[PBEsol+DMFT] Mn2Fe4Ni (R-3m), (0001) surface, 13.9 Å film: γ = 100.87 mJ/(mol K²)
[PBEsol+DMFT] Mg₂ZnTi (P4/mmm, no. 123): γ = 15.768 mJ/(mol K²)